First-principles data

With PBEsol, we obtain for intermetallic IrPtAl2 (Pmmm, orthorhombic) a volume of the conventional unit cell (Z = 1) of 55.43 Å³.

With r2SCAN, we obtain for the potassium titanium ruthenium oxide K4TiRuO6 (Amm2, orthorhombic) a volume of the conventional unit cell of 387.6 Å³, a number of formula units Z of 2 and a volume per atom of 16.15 Å³.

Calculations on intermetallic TaWAu (P4/nmm, tetragonal) with EAM (force field) (remark: doubtful: it relaxed to a cell whose proportions differ from the given one's by over 8%) yield a unit cell volume of 104.0 Å³ and a number of formula units Z of 2.

With PBEsol, we obtain for the indium aluminum arsenide In2AlAs3 (Pm, monoclinic) a cell volume of 314.3 Å³, a number of formula units Z of 2 and a volume per atom of 26.19 Å³.

Calculations on Gd1 In3 Pd1 Pt2 Y2 (Amm2, orthorhombic) with r2SCAN yield a unit-cell volume of 392.0 Å³ and a number of atoms in the cell of 18.

With r2SCAN+U, we obtain for the copper zinc vanadium oxide Cu3ZnV4O14 (P1, triclinic) a volume of the conventional unit cell of 292.4 Å³, a number of atoms in the cell of 22 and a volume per atom of 13.29 Å³.

With PET-OMat-S (machine-learned potential), we obtain for C4 Nb2 Si1 Zr1 (R3m, rhombohedral) a unit cell volume (hexagonal axes) of 267.4 Å³, a number of formula units Z of 3 and a volume per atom of 11.14 Å³.

Calculations on intermetallic CaZrPd4Bi2 (R-3m, rhombohedral) with PBEsol yield a unit-cell volume (hexagonal axes) of 472.6 Å³, a number of formula units Z of 3 and a volume per atom of 19.69 Å³.

Calculations on TaVCN (P-6m2) with WC yield a unit cell volume of 46.17 Å³, a number of formula units Z of 1 and a volume per atom of 11.54 Å³.

With r2SCAN, we obtain for intermetallic Fe6Co4MnNi (C2/m, monoclinic) a unit cell volume (24 atoms) of 278.0 Å³ and a volume per atom of 11.58 Å³.

With PBE, we obtain for 1144-type RbCaFe4As4 (P4/mmm) a volume of the unit cell (10 atoms) of 194.8 Å³.

Calculations on intermetallic BaMgRhZn2 (P4/mmm, tetragonal) with r2SCAN yield a cell volume of 120.1 Å³ and a number of formula units Z of 1.